First-principles data

Mg3ZnSe4 (P-43m) by r2SCAN+rVV10 → theoretical density 3.75 g/cm3, decomposition energy (negative if stable) 31 meV per atom, atomisation energy per atom 3.52 eV per atom
InAlAs2 (R3m, rhombohedral), As_In defect by r2SCAN+rVV10 with HSE06 band edges → (2+/+) double donor level above the valence band 0.27 eV, (2+/+) double donor level below the conduction band 1.11 eV, (+/0) donor level above the valence band 0.69 eV, (+/0) donor level below the conduction band 0.70 eV
Li2ScHfPd2In2 (P-4m2) by r2SCAN → scandium 3d density of states at the Fermi energy per eV per scandium atom 1.25, hafnium 5d density of states at the Fermi energy per eV per hafnium atom 1.06, palladium 4d density of states at the Fermi energy per eV per palladium atom 0.14, indium 5s density of states at the Fermi energy per eV per indium atom 0.010, indium 5p density of states at the Fermi energy per eV per indium atom 0.45
TiPd2 (I4/mmm, tetragonal) by PBEsol+DMFT → maximum long-time d-shell magnetic moment in the paramagnetic phase 0.136 μB, maximum instantaneous local moment of a d shell 1.591 μB, quasi-particle mass in units of the bare band mass 1.145
HfTiRhIr (F-43m, cubic) by r2SCAN → n(Hf 5d) per atom summed over filled states 3.0, barycentre of the filled part of the Hf 5d band referenced to the Fermi energy -3.72 eV, n(Ti 3d) per atom summed over filled states 2.7, barycentre of the filled part of the Ti 3d band referenced to the Fermi energy -2.82 eV, n(Rh 4d) per atom summed over filled states 8.4, barycentre of the filled part of the Rh 4d band referenced to the Fermi energy -3.36 eV
Mg3CuSi2 (Pnma, orthorhombic) by r2SCAN → Im ε_inter at ħω = 3 eV 15, Im ε_inter at ħω = 5 eV 6.2
K2CoPt2S4 (C2/m, monoclinic) by r2SCAN shifted to the HSE06 gap → RI at 589 nm (along b) 2.65, refractive index n at 57° from [100] (λ = 589 nm) 2.71, n (λ = 589 nm, E at 27° to c) 3.10
W2RhPt3 (C2) by r2SCAN → atomic volume 14.9 Å³ per atom
NaCa2C6S2 (P21/m, monoclinic) by phonons alone in r2SCAN, at 300 K → r2SCAN electron mean free path at 300 K, including any spin-orbit correction 34.5 nm, r2SCAN electron-phonon resistivity at 300 K, SOC-corrected where applicable 8.94 μΩ·cm
Ca[B(OH)4]2·2H2O (P2/c) by r2SCAN+rVV10 → compression modulus 39 GPa
CuAlSnS4 (P4122, tetragonal) by r2SCAN+rVV10 → modulus of rigidity 45 GPa, tensile modulus 115 GPa
Hf2ZnC (Cmcm, orthorhombic), (001) surface plane, film thickness 4.5 Å by r2SCAN+SOC → density of states N(E) averaged over approximately E_F ± 0.2 eV 0.600 states/eV per atom
Ga2Al (C2/m, monoclinic) by PET-OMAD-S (machine-learned potential) → atomic volume 17.1 Å³ per atom
C_Si at the Ti5Si3(0001)/Si(111) interface, 0.49×10¹⁴ atoms/cm² by r2SCAN (remark: another sort of site lies lower; an idealized interface; this method failed its lab check) → n-SBH shift relative to the undoped interface -0.02 eV
Ca2AgAu (P21/m, monoclinic) by r2SCAN → visible light transmittance of a 10 nm film 41 %, energy width ΔE of the hyperbolic window 0.00 eV, mean ε2 over 800–2500 nm (interband only, no Drude term) 27
Ba(BF4)F (Pmn21, orthorhombic) by r2SCAN shifted to the HSE06 gap → absorption threshold for vertical transitions at α = 1 μm⁻¹ 10.13 eV, calculated offset of the absorption onset above the band gap 0.12 eV, absorption threshold for vertical transitions at α = 10 μm⁻¹ 10.60 eV, α at 589 nm (direct transitions only) 0.00 per μm, ideal solar cell efficiency for a 0.5 μm thick absorber with direct absorption only 0.0 %
a-La0.8Si0.2O1.37N0.15 on top of 4H-SiC by r2SCAN (remark: a learned potential made the glass) → gate insulator density ρ_ins 5.57 g/cm3, ε_inf (insulator) 4.01
Sr3CuRhO6 (C2/c, monoclinic) by r2SCAN → magnetic Curie temperature 26 K, magnetic transition temperature from mean-field theory (MFT) 54 K, Curie-Weiss temperature θ_CW -50 K, total magnon bandwidth W_mag 30 meV
CsGa5S8 (C2/m) by HSE06 → calculated E_g (direct) 2.837 eV
TiAl/GaP(110) interface by r2SCAN → γ_int -0.280 J m-2
LuYVMnC3 (Cm), double counting: fixed, bands: r2scan, kelvin: 600 by r2SCAN+DMFT at 600 K with a fixed double counting, paramagnetic → DMFT gap in the paramagnetic phase 0.0 eV, largest long-lived local moment along one axis in paramagnetic DMFT 0.81 μB, largest unscreened (instantaneous) local moment along one axis within DMFT 2.14 μB
tetragonal perovskite KNbO3 by r2SCAN + SOC → SOC-induced valence-band spin splitting 0.00 meV, spin splitting of the conduction band 0.00 meV
LaGaC (C2/m, monoclinic) by r2SCAN → compression modulus 76 GPa
PuIn4 (Imma, orthorhombic) by r2SCAN → theoretical density 9.21 g/cm3, decomposition energy (negative if stable) 27 meV per atom, atomisation energy per atom 2.88 eV per atom, DOS at the Fermi level 0.63 per eV per atom